DFT results

hexagonal ordered InTe<sub>0.5</sub>Se<sub>0.5</sub> (P-6m2), holes
functional: HSE06+SOC
highest power factor over relaxation time (300 K): 3.8 ×10¹⁰ W/(m K² s)

ScRuP (P-62m), electrons
functional: r²SCAN+SOC
remark: The undoped crystal's own electrons and holes change the coefficient by 10 μV/K or more up to 10²¹ per cm³ at 300 K, up to 10²¹ at 600 K and up to 10²¹ at 900 K, and the second set's often at heavier doping and lower temperature too. Those values, of which some even have their sign reversed, hang on the overlap, and on giving electrons and holes the same relaxation time. r2SCAN can close a real gap. HSE06 gives these bands no gap
highest power factor over relaxation time (300 K): 0.016 ×10¹⁰ W/(m K² s)
highest power factor over relaxation time (600 K): 0.048 ×10¹⁰ W/(m K² s)
highest power factor over relaxation time (900 K): 0.024 ×10¹⁰ W/(m K² s)

trigonal MgGeSe<sub>2</sub> (P-3m1), electrons
functional: HSE06+SOC
highest power factor over relaxation time (with a coefficient of at least 100 microvolt per K, 300 K): 2.4 ×10¹⁰ W/(m K² s)
highest power factor over relaxation time (with a coefficient of at least 100 microvolt per K, 600 K): 61 ×10¹⁰ W/(m K² s)

monoclinic BaAgVS<sub>4</sub> (P2<sub>1</sub>/m), holes
functional: HSE06+SOC
highest power factor over relaxation time (300 K): 11 ×10¹⁰ W/(m K² s)
highest power factor over relaxation time (600 K): 25 ×10¹⁰ W/(m K² s)
highest power factor over relaxation time (900 K): 34 ×10¹⁰ W/(m K² s)